Simulation summary

Task: estimate the r2SCAN+rVV10 result for RbO(011) with a Sm(0001) overlayer.
Answer: shortest interatomic distance across the interface 4.13 Å and interface dipole potential 1.66 eV

Task: estimate the r2SCAN+rVV10 result for Fm-3m TbAs(100) on Immm Na2PtO2(010).
Answer: shortest interatomic distance across the interface 2.54 Å and interface dipole potential 1.37 eV

Q: What does r2SCAN+rVV10 give for InSb(110) with a Nb(110) overlayer?
A: The shortest interatomic distance across the interface is 2.81 Å and the interface dipole potential is 0.695 eV.

Q: What does r2SCAN+rVV10 give for Pm-3n Mo3Si(111) on P63/mmc Sc2O2S(0001)?
A: The shortest interatomic distance across the interface is 2.03 Å and the interface dipole potential is 0.36 eV.

Q: What does r2SCAN+rVV10 give for GaAsO4(01-12) with a tetragonal MoO2(001) overlayer?
A: The shortest interatomic distance across the interface is 1.89 Å.

Q: What does r2SCAN+rVV10 give for Si(111) with a ZrCl2(0001) overlayer?
A: The shortest interatomic distance across the interface is 3.43 Å.

Task: estimate the r2SCAN+rVV10 result for cubic HfO2(111) with a Ti2AlN(0001) overlayer.
Answer: shortest interatomic distance across the interface 2.06 Å and interface dipole potential 1.33 eV

Task: estimate the r2SCAN+rVV10 result for AlAs(110) with a B13C2(0001) overlayer.
Answer: shortest interatomic distance across the interface 2.03 Å

Task: estimate the r2SCAN+rVV10 result for BaHI(001) with a ZrSi2(010) overlayer.
Answer: shortest interatomic distance across the interface 3.06 Å and interface dipole potential 0.698 eV

Q: What does r2SCAN+rVV10 give for AgGaSe2(110) with a NbP(001) overlayer?
A: The shortest interatomic distance across the interface is 2.58 Å.

Q: What does r2SCAN+rVV10 give for SeO2(100) with a Re(10-11) overlayer?
A: The shortest interatomic distance across the interface is 1.90 Å and the interface dipole potential is -0.99 eV.

Q: What does r2SCAN+rVV10 give for Pnma CoB(001) on P42/mnm SnO2(100), fit 2?
A: The shortest interatomic distance across the interface is 1.32 Å and the interface dipole potential is -1.25 eV.

Task: estimate the r2SCAN+rVV10 result for Nd2O2Se(01-11) with a ZrSi2(010) overlayer.
Answer: shortest interatomic distance across the interface 2.14 Å

Task: estimate the r2SCAN+rVV10 result for F-43m AlSb(110) on I-42d SiO2(100).
Answer: shortest interatomic distance across the interface 1.72 Å

Q: What does r2SCAN+rVV10 give for SrZnF4(001) with a Ni3Si(100) overlayer?
A: The shortest interatomic distance across the interface is 2.07 Å and the interface dipole potential is 1.20 eV.

Task: estimate the r2SCAN+rVV10 result for NbAs(001) with a SrAg5(0001) overlayer.
Answer: shortest interatomic distance across the interface 2.70 Å

Task: estimate the r2SCAN+rVV10 result for Fm-3m Co2MnSn(110) on F-43m InAs(110).
Answer: shortest interatomic distance across the interface 2.27 Å and interface dipole potential 0.36 eV

Task: estimate the r2SCAN+rVV10 result for CaGa4O7(110) with a LaB6(111) overlayer.
Answer: shortest interatomic distance across the interface 1.52 Å and interface dipole potential -0.11 eV

Q: What does r2SCAN+rVV10 give for ZnSe(100) with a TiAl(110) overlayer?
A: The shortest interatomic distance across the interface is 2.64 Å and the interface dipole potential is -0.252 eV.

Task: estimate the r2SCAN+rVV10 result for KO(111) with a Pt(111) overlayer.
Answer: shortest interatomic distance across the interface 3.13 Å and interface dipole potential 3.64 eV

Task: estimate the r2SCAN+rVV10 result for GaGeTe(0001) with a Ta2C(0001) overlayer.
Answer: shortest interatomic distance across the interface 2.75 Å and interface dipole potential 0.819 eV

Task: estimate the r2SCAN+rVV10 result for AgCd2GaS4(100) with a TaC(100) overlayer.
Answer: shortest interatomic distance across the interface 2.15 Å and interface dipole potential -1.35 eV

Q: What does r2SCAN+rVV10 give for CuInSe2(110) with an Y2C3(110) overlayer?
A: The shortest interatomic distance across the interface is 1.96 Å and the interface dipole potential is -1.49 eV.

Task: estimate the r2SCAN+rVV10 result for HfSe3(001) with a WN(10-10) overlayer.
Answer: shortest interatomic distance across the interface 3.22 Å and interface dipole potential 0.01 eV

Task: estimate the r2SCAN+rVV10 result for perovskite CaSnO3(010) with a Nb(110) overlayer, lattice match 4.
Answer: shortest interatomic distance across the interface 1.99 Å and interface dipole potential 0.802 eV

Q: What does r2SCAN+rVV10 give for MgO(100) with a Sr(0001) overlayer?
A: The shortest interatomic distance across the interface is 3.06 Å.

Q: What does r2SCAN+rVV10 give for BaWO4(001) with an Ag(100) overlayer?
A: The shortest interatomic distance across the interface is 2.51 Å and the interface dipole potential is 0.757 eV.

Q: What does r2SCAN+rVV10 give for Pm-3m MgPd(110) on P21/m ZrS3(001)?
A: The shortest interatomic distance across the interface is 2.45 Å and the interface dipole potential is -0.626 eV.

Task: estimate the r2SCAN+rVV10 result for SrBi2O4(100) with a Nb3Si2(110) overlayer.
Answer: shortest interatomic distance across the interface 1.63 Å and interface dipole potential 2.21 eV

Task: estimate the r2SCAN+rVV10 result for Si3Ge(112) [diamond structure (110)] with a Ti2AlN(0001) overlayer.
Answer: shortest interatomic distance across the interface 2.47 Å and interface dipole potential 0.13 eV

Task: estimate the r2SCAN+rVV10 result for Bi2TeO6(010) with a Pd(100) overlayer.
Answer: shortest interatomic distance across the interface 2.03 Å and interface dipole potential -0.592 eV

Task: estimate the r2SCAN+rVV10 result for P63/mmc Ru(0001) on Aea2 Si2CN4(100).
Answer: shortest interatomic distance across the interface 2.08 Å and interface dipole potential -0.0443 eV